Computed values

- Sr6Y2Ga4O15 in C2, Li dopant on a Sr site (LiSr), at (0, 0, 0), Wyckoff 2a: DD-RSH-CAM (remark: further charges may be stable) transition level above valence band (0/-1) 2.27 eV, transition level below conduction band (0/-1) 4.63 eV
- K2AgSb in Cmcm, Te dopant on a Sb site (TeSb): HSE06 transition level above valence band (+1/0) 1.64 eV, transition level below conduction band (+1/0) 0.05 eV
- monoclinic zirconia in P2_1/c, H-Nb pair (H_{i}–Nb_{Zr}): HSE06 transition level above valence band (-1/-2) 4.76 eV, transition level below conduction band (-1/-2) 0.45 eV
- Sb2AsS2 in C2/m, Br on S's site, site 4i at 0.2 0 0.74: DD-RSH-CAM (remark: further charges may be stable) transition level above valence band (+1/0) 0.55 eV, transition level below conduction band (+1/0) 0.00 eV
- BeCN2 in I-42d, Sc dopant on a Be site (ScBe): r2SCAN with HSE06 band edges transition level above valence band (+1/-1) 3.62 eV, transition level below conduction band (+1/-1) 2.18 eV, transition level above valence band (-1/-2) 5.25 eV, transition level below conduction band (-1/-2) 0.55 eV, transition level above valence band (-2/-3) 5.54 eV, transition level below conduction band (-2/-3) 0.27 eV
- 4H-SiC in P63mc, Co on C's site, site 2a at 0 0 0.19: HSE06 transition level above valence band (+2/+1) 0.74 eV, transition level below conduction band (+2/+1) 2.41 eV, transition level above valence band (+1/0) 2.29 eV, transition level below conduction band (+1/0) 0.85 eV, transition level above valence band (0/-1) 2.51 eV, transition level below conduction band (0/-1) 0.63 eV
- K3ErSi3O8(OH)2 in Pnma, Si interstitial (Si_{i}): HSE06 (remark: further charges may be stable; 4f levels left out) transition level above valence band (+2/+1) 3.66 eV, transition level below conduction band (+2/+1) 2.88 eV, transition level above valence band (+1/0) 5.11 eV, transition level below conduction band (+1/0) 1.43 eV
- Cs2SO4 in Pnma, interstitial H: HSE06 transition level above valence band (+1/-1) 4.19 eV, transition level below conduction band (+1/-1) 2.83 eV